compound & symmetry & theory & remark & result \\
\hline
Ca3HfZr2N6 & C2/m & r²SCAN+SOC & The undoped crystal's own electrons and holes change the coefficient by 10 μV/K or more up to 10¹⁸ per cm³ at 900 K, and the second set's often at heavier doping and lower temperature too. Those values hang on the gap, and on giving electrons and holes the same relaxation time. r2SCAN usually makes a gap too narrow. HSE06 gives these bands a gap of 1.38 eV & intrinsic thermopower along the most conductive direction at 600 K -193 uV/K; intrinsic thermopower along the most conductive direction at 900 K -168 uV/K; 600 K undoped thermopower along the axis of second-highest σ -191 uV/K; 900 K undoped thermopower along the axis of second-highest σ -168 uV/K; intrinsic thermopower along the third most conductive direction at 600 K -468 uV/K; intrinsic thermopower along the third most conductive direction at 900 K -346 uV/K \\
STe$_3$Ti$_3$ & P2$_1$/m & r²SCAN & - & saturation magnetization 0.072 T; spin polarization at E$_F$ 25 % \\